First-principles data

Formula	Symmetry	Method	Colour parameter L*	a*	b* value	C* (CIELAB color)
tetragonal Sc-Ru-Ga compound Sc2RuGa8	P4/mmm	r²SCAN	82	-1	1	1